Computed values

Q: What does DFT-r2SCAN give for Sr3Mg2Cu2As4 (P-3m1) (at 600 K)?
A: The frequency below which heat is carried (50%) is 60 cm-1 and the frequency below which heat is carried (90%) is 130 cm-1.